Computed values

crystal	symmetry	functional	result
BaF<sub>8</sub>Mn<sub>2</sub>Zn	#10	r2SCAN+U	energy above hull 101 meV/atom; density 4.44 g/cm³
NaBa2NpO6	C2/m	DFT (r2SCAN)	energy above hull 0.0 meV/atom; cohesive energy 5.57 eV/atom; density 6.59 g/cm³; formation energy with spin-orbit coupling -2.958 eV/atom
AsFrH	#12	r2SCAN+rVV10	energy above hull 0.0 meV/atom; density 5.69 g/cm³; formation energy with spin-orbit coupling -0.385 eV/atom
Ag<sub>2</sub>CsF<sub>6</sub>Ga	#148	DFT (r2SCAN)	energy above hull 47 meV/atom; cohesive energy 3.70 eV/atom; density 5.20 g/cm³
Cl<sub>8</sub>KPb<sub>2</sub>Sb	#10	r2SCAN+rVV10	energy above hull 76 meV/atom; cohesive energy 3.12 eV/atom; density 3.82 g/cm³; formation energy with spin-orbit coupling -1.362 eV/atom
K<sub>2</sub>O<sub>2</sub>SSi	#2	DFT (r2SCAN)	energy above hull 63 meV/atom; cohesive energy 4.62 eV/atom; density 2.33 g/cm³
AsCsH<sub>2</sub>Zn<sub>2</sub>	#63	DFT (r2SCAN)	energy above hull 19 meV/atom; cohesive energy 2.16 eV/atom; density 4.19 g/cm³
CaCu<sub>2</sub>La<sub>2</sub>O<sub>7</sub>	#139	DFT (r2SCAN)	energy above hull 70 meV/atom; cohesive energy 5.49 eV/atom; density 6.30 g/cm³
AgAlCaF<sub>6</sub>	#163	DFT (r2SCAN)	energy above hull 48 meV/atom; cohesive energy 4.89 eV/atom; density 4.00 g/cm³
C<sub>7</sub>H<sub>4</sub>AgNO<sub>5</sub>	#14	r2SCAN+rVV10	energy above hull 382 meV/atom; cohesive energy 5.10 eV/atom; density 2.66 g/cm³
C<sub>13</sub>H<sub>13</sub>Cl<sub>2</sub>CuN<sub>3</sub>OS	#2	r2SCAN+rVV10	energy above hull 222 meV/atom; cohesive energy 4.82 eV/atom; density 1.85 g/cm³
CaIrO<sub>8</sub>Zr<sub>2</sub>	#65	DFT (r2SCAN)	energy above hull 94 meV/atom; cohesive energy 6.21 eV/atom; density 5.89 g/cm³; formation energy with spin-orbit coupling -2.610 eV/atom
C<sub>15</sub>H<sub>11</sub>BrO<sub>2</sub>S	#2	r2SCAN+rVV10	energy above hull 243 meV/atom; cohesive energy 5.12 eV/atom; density 1.77 g/cm³
ClFITl<sub>3</sub>	#11	r2SCAN+rVV10	energy above hull 10 meV/atom; cohesive energy 3.05 eV/atom; density 7.35 g/cm³; formation energy with spin-orbit coupling -1.180 eV/atom
La<sub>3</sub>PuS<sub>8</sub>Tl<sub>4</sub>	#166	r2SCAN+rVV10	energy above hull 10 meV/atom; cohesive energy 4.83 eV/atom; density 6.35 g/cm³; formation energy with spin-orbit coupling -1.636 eV/atom
C14H10AgN5O3S2	P2/c	r2SCAN+rVV10	energy above hull 380 meV/atom; cohesive energy 4.94 eV/atom; density 2.10 g/cm³
NH4B11O16(OH)2	C2/c	r2SCAN+rVV10	energy above hull 13 meV/atom; cohesive energy 6.04 eV/atom; density 1.98 g/cm³